{"formula": "C6H10O3", "sg": "P-1", "xc": "HSE", "theoretical least direct gap [eV]": 3.88, "theoretical band gap with spin-orbit coupling [eV]": 3.74}
{"formula": "tetragonal PbSnSe2", "sg": "#123", "xc": "r2SCAN+rVV10", "interband ε2 (3 eV)": 27, "interband ε2 (5 eV)": 4.2}
{"formula": "C2N2Se", "sg": "Cmce", "xc": "r2SCAN+D4", "mean electron effective mass [electron masses]": 1.29}
{"formula": "monoclinic Ti8C2N3", "sg": "#12", "xc": "r²SCAN", "spin polarisation of the current, negative for the minority spin [%]": 0.00, "lowest plasma frequency of any direction [eV]": 2.35, "highest plasma frequency of any direction [eV]": 3.32, "resistivity times mean free path [10⁻¹⁶ Ω m²]": 17.0, "resistivity times mean free path, along the best axis [10⁻¹⁶ Ω m²]": 13.6, "resistivity times mean free path, along the worst axis [10⁻¹⁶ Ω m²]": 22.7}
{"formula": "CuTc on amorphous ZrO2", "xc": "r2SCAN with HSE06 band edges", "remark": "a learned potential made the glass; doubtful", "hole barrier [eV]": 3.793}
{"formula": "trigonal ScCo3Al2", "sg": "#164", "xc": "GGA-PBEsol", "mean energy of a set of vacancies [eV]": 1.28}
{"formula": "triclinic C10H17N3O5", "sg": "#2", "xc": "HSE", "theoretical least direct gap [eV]": 4.67, "theoretical band gap with spin-orbit coupling [eV]": 4.64}
{"formula": "orthorhombic La3Pt3Zn", "sg": "#63", "xc": "r²SCAN", "unscreened plasma energy of free electrons [eV]": 3.04, "least unscreened plasma energy over polarisations [eV]": 2.40, "lowest plasmon [eV]": 11.66, "plasmonic quality −ε1/ε2 at 633 nm": 0.41, "sunlight absorbed by an opaque piece [%]": 41, "daylight through a 10 nm film [%]": 34}
{"formula": "rhombohedral Sc3Ti5C8", "sg": "#166", "xc": "GGA-PBEsol", "formation energy [eV per atom]": -0.65}
{"formula": "RbKZnTe", "sg": "F-43m", "xc": "r²SCAN", "formation energy [eV per atom]": -0.63}
{"formula": "tetragonal Ru2ZrSn", "sg": "#123", "xc": "r²SCAN", "plasma frequency [eV]": 1.22, "rms Fermi velocity [×10⁵ m/s]": 2.95, "resistivity times mean free path [×10⁻¹⁶ Ω m²]": 127, "lowest plasma frequency [eV]": 1.04, "highest plasma frequency [eV]": 1.52, "resistivity times mean free path along best axis [×10⁻¹⁶ Ω m²]": 64.1}
{"formula": "orthorhombic CsBF4", "sg": "#62", "case": "F vacancy, direct coordinates 0.4 0.25 0.84, Wyckoff symbol 4c", "xc": "DD-RSH-CAM", "transition level above valence band (+1/0) [eV]": 10.99, "transition level below conduction band (+1/0) [eV]": 3.93, "transition level above valence band (0/-1) [eV]": 12.73, "transition level below conduction band (0/-1) [eV]": 2.19}
{"formula": "CdI2-type HfSe2", "case": "Al incorporated on the Hf sublattice", "xc": "DD-RSH-CAM", "transition level above valence band (0/-1) [eV]": 0.01, "transition level below conduction band (0/-1) [eV]": 1.24}
{"formula": "monoclinic K2NaBiCl6", "sg": "#14", "xc": "r2SCAN+rVV10", "mean Bader basin volume (K) [Å³]": 21.3, "mean Bader basin volume (Na) [Å³]": 9.0, "mean Bader basin volume (Bi) [Å³]": 20.0, "mean Bader basin volume (Cl) [Å³]": 34.9}
{"formula": "CoNi2Rh", "sg": "I4/mmm", "xc": "r2SCAN + spin-orbit coupling", "orbital moments (spins along c, Co) [μB]": 0.092, "orbital moments (spins along c, Ni) [μB]": 0.055, "orbital moments (spins along a, Co) [μB]": 0.075, "orbital moments (spins along a, Ni) [μB]": 0.044}
{"formula": "La4Si2O7Se3", "sg": "I41/amd", "xc": "r2SCAN with HSE06 band edges", "remark": "only lower bounds", "p type limit above valence band [eV]": 0.30, "n type limit below conduction band [eV]": 0.76}
{"formula": "CaAu5Zn", "sg": "I-4m2", "case": "(101) surface, ending in half a plane of Ca over Zn and, on the other side, ending in half a plane of Ca over Au", "xc": "r²SCAN", "mean surface energy [J/m²]": 1.00, "mean tensile surface stress averaged over directions [N/m]": 0.9}
{"formula": "C22H36CoN6O12", "sg": "P-1", "xc": "r2SCAN+rVV10", "mean Bader charge (N) [e]": -1.33, "mean Bader charge (H) [e]": 0.17, "mean Bader charge (Co) [e]": 1.42, "mean Bader charge (C) [e]": 0.70, "mean Bader charge (O) [e]": -1.25}
{"formula": "CaCeN2", "sg": "I41/amd", "xc": "r²SCAN", "field gradient Vzz (Ca) [×10²¹ V/m²]": 3.47, "field gradient's asymmetry (Ca)": 0.00, "quadrupole coupling size (Ca) [MHz]": 3.42, "highest NQR line (Ca) [MHz]": 0.733, "field gradient Vzz (Ce) [×10²¹ V/m²]": -12.9, "field gradient's asymmetry (Ce)": 0.00}
{"formula": "monoclinic BaAg2SiSe2S2", "sg": "#5", "xc": "r²SCAN", "remark": "signs depend on the cell's orientation", "second-harmonic coefficient (d22) [pm/V]": -10.6, "second-harmonic coefficient (d16) [pm/V]": -7.81, "second-harmonic coefficient (d23) [pm/V]": 5.57, "second-harmonic coefficient (d14) [pm/V]": -1.37}
{"formula": "ZrAs2", "sg": "Pnma", "xc": "r²SCAN", "colour CIELAB (L*)": 76, "colour CIELAB (a*)": 0.00, "colour CIELAB (b*)": -1, "colour CIELAB (C*)": 1}
{"formula": "orthorhombic Sc3Rh5", "sg": "#65", "xc": "r²SCAN", "nearest neighbours (Sc–Rh) [Å]": 2.62, "nearest neighbours (Rh–Rh) [Å]": 2.74}
{"formula": "trigonal Mg3Zn3S4Se2", "sg": "#156", "xc": "HSE", "mean electron effective mass [electron masses]": 0.21}
{"formula": "a-SnWZnOx (Sn:W:Zn = 69:16:15)", "xc": "r²SCAN", "remark": "a learned potential made the glass", "static dielectric constant": 13.436}
{"formula": "Mg2Sb3As", "sg": "C2", "xc": "HSE", "formation energy [eV per atom]": -0.29}
{"formula": "trigonal TlGeRuO6", "sg": "#149", "xc": "r²SCAN", "hole mass (in the ab plane) [m_e]": 2.7, "hole mass (along c) [m_e]": 3.2}
{"formula": "monoclinic PdNb2S4Se2", "sg": "#12", "case": "uniaxial strain ε = +0.5% along [010]", "xc": "r2SCAN+D3(BJ)", "lowest optical phonon at the zone centre (negative if imaginary) [cm⁻¹]": 78.60}
{"formula": "tetragonal ZrV2Ru3", "sg": "#123", "xc": "r²SCAN", "reflectance (450 nm) [%]": 66, "reflectance (550 nm) [%]": 63, "reflectance (633 nm) [%]": 62, "reflectance (650 nm) [%]": 61}
{"formula": "tetragonal Mg2AgInSe4", "sg": "#121", "xc": "r2SCAN+D4", "mean electronic relative permittivity": 5.593, "long-wavelength refractive index (mean over directions)": 2.365}
{"formula": "tetragonal CaYPd", "sg": "#107", "xc": "r²SCAN", "states at the Fermi level [per eV per atom]": 0.73}
{"formula": "monoclinic double perovskite Sr2CaMoO6", "case": "La incorporated on the Ca sublattice, at the allowed chemical potentials that minimize its formation energy", "xc": "r2SCAN with HSE06 band edges", "remark": "further charges may be stable", "formation energy with Fermi level at valence band top (charge +2) [eV]": -3.75, "formation energy with Fermi level at valence band top (charge +1) [eV]": -2.93, "formation energy with Fermi level at valence band top (charge 0) [eV]": 0.32}
{"formula": "rhombohedral Ga4AlPAs4", "sg": "#160", "case": "-2.25% biaxial strain parallel to (0001)", "xc": "PET-OMat-S+D3(BJ) (machine-learned potential)", "lowest optical phonon at the zone centre (negative if imaginary) [cm⁻¹]": 41.43}